First-principles data

ZnIrRuHf (F-43m), Mössbauer hyperfine parameters of 99Ru; r2SCAN; isomer shift against Ru metal (Ru) -0.45 mm/s; quadrupole coupling (Ru) 0.00 mm/s
Al4Zn3 (P6/mmm); r2SCAN; unscreened plasma energy of free electrons 9.53 eV; least unscreened plasma energy over polarisations 9.07 eV; lowest plasmon 14.43 eV; plasmonic quality −ε1/ε2 at 633 nm 2.2; sunlight absorbed by an opaque piece 11 %; daylight through a 10 nm film 8 %
PtBaP (P-6m2); r2SCAN; mean Bader basin volume (Ba) 25.5 Å³; mean Bader basin volume (Pt) 25.5 Å³; mean Bader basin volume (P) 21.8 Å³
Ag2B (P63/mmc); rMS-RPBEl; volume 14.1 Å³/atom
Bi2MgTiO6 (P4mm); r²SCAN shifted to the HSE06 gap; refractive index at long wavelengths 2.34; electronic permittivity 5.49; refractive index at 589 nm 2.45; birefringence at long wavelengths 0.153; birefringence at 589 nm 0.193; onset of direct absorption at 1 per μm 3.40 eV
MoP2O8 (P21212); r²SCAN+rVV10; shear modulus 29.1 GPa; Young's modulus 73.8 GPa; Poisson ratio 0.27; density 3.49 g/cm³; hydrostatic bulk modulus 46.8 GPa; universal anisotropy index 5.6
AlZn2Mg8 (Immm); r2SCAN; interband ε2 (0.5 eV) 109; interband ε2 (0.75 eV) 60; interband ε2 (1 eV) 44; interband ε2 (1.25 eV) 58; interband ε2 (1.5 eV) 59; interband ε2 (2 eV) 24
V3W5 (Im-3m), -1.2% uniaxial strain along [111]; PBEsol; volume 14.6 Å³/atom
SnHfO4 (Cmmm), N dopant on an O site, 4i site at (0, 0.31, 0), under the growth conditions most favorable for the defect; r²SCAN with HSE06 band edges (remark: further charges may be stable); formation energy with Fermi level in mid gap 2.84 eV
Ca3Si4 (P63/m); r2SCAN; bulk modulus 61 GPa
AlKP4O12 (C2/m), calculated at 300 K; r2SCAN; frequency below which heat is carried (90%) 444 cm-1
Cd4MgTe5 (I-4m2); WC; computed smallest direct gap 0.999 eV
InCu2Lu2 (P4/mbm); r2SCAN; mean Bader basin volume (Lu) 15.5 Å³; mean Bader basin volume (Cu) 20.1 Å³; mean Bader basin volume (In) 27.1 Å³
(110) ZnBa3N2O surface (P4/mmm), 14.4 Å slab; HSE06; computed band gap 1.26 eV
CdLa2O2Se2 (P42/nmc); r2SCAN; volume 22.3 Å³/atom
GeVTe3 (P-1), (01-2) surface, ending in Te over Ge; r²SCAN+rVV10; surface energy 0.40 J/m2
Ag2BaSiO4 (I222); r2SCAN; mean Bader basin volume (Ag) 18.2 Å³; mean Bader basin volume (Ba) 22.7 Å³; mean Bader basin volume (Si) 2.9 Å³; mean Bader basin volume (O) 13.9 Å³
MoWSe4 (P-6m2); HSE06; electronic permittivity 11.9; refractive index 3.45; birefringence 1.340; reflectance below the gap 0.304; electronic polarisability 23.2 Å³ per formula unit
Ni8N (Fm-3m); r2SCAN; states at the Fermi level per eV per atom of its element (Ni 3d) 1.21; states at the Fermi level per eV per atom of its element (N 2p) 0.37
Ba2S (P4/nmm); r²SCAN+rVV10; volume 43.4 Å³/atom
KFe(SeO3)2 (R-3); r²SCAN+U; largest atomic moment 4.05 μB; magnetisation 0.00 T; lead of parallel spins over the best other order -18 meV per magnetic atom
CaLaIr2Ga (Imm2); r2SCAN; permittivity at 633 nm (ε1) 0.35; permittivity at 633 nm (ε2) 15
Sc4SrO6 (Cmcm); r2SCAN; permittivity at 633 nm (ε1) -1.6; permittivity at 633 nm (ε2) 2.7
RhMg2Sc2 (I4/mmm); r2SCAN; reflectance (450 nm) 51 %; reflectance (550 nm) 55 %; reflectance (633 nm) 60 %; reflectance (650 nm) 61 %
modified spinel magnesium orthosilicate; DD-r²SCANH; excess of the least direct gap over the band gap by DD-r2SCANH 0.00 eV
MoLiF6 (C2/m); r²SCAN+U; site moments (Mo) 0.53 μB
disilicon tritelluride (P1); HSE06; computed least direct gap 2.61 eV; density 3.86 g/cm³; energy above competing phases -39 meV/atom; vs expt.: Si2Te3 (hexagonal, P-31c): band gap = 1.89 eV, density = 4.5 g/cm³
NbSbO4 (Pnna); r2SCAN; elastic constant (C11) 193 GPa; elastic constant (C12) 34.2 GPa; elastic constant (C13) 49.7 GPa; elastic constant (C22) 194 GPa; elastic constant (C23) 46.9 GPa; elastic constant (C33) 131 GPa
AgZn2BSe4 (I-42m); r2SCAN; density 5.60 g/cm³; energy above competing phases 27 meV/atom; cohesive energy 3.25 eV/atom
Y2CaSi3O10 (P-1); r2SCAN; elastic constant (C24) -1.0 GPa; elastic constant (C25) 12.9 GPa; elastic constant (C26) -6.9 GPa; elastic constant (C34) 17.3 GPa; elastic constant (C35) 1.3 GPa; elastic constant (C36) -8.4 GPa
RbVSbI6 (P312); r²SCAN+U+rVV10; electrons per atom (filled shells, Sb 5p) 2.4; electrons per atom (filled shells, I 5p) 5.4; band centre from the valence band top (filled shells, I 5p) -2.09 eV
Al3CoTi2 (R-3m); HSE06; computed band gap 0.00 eV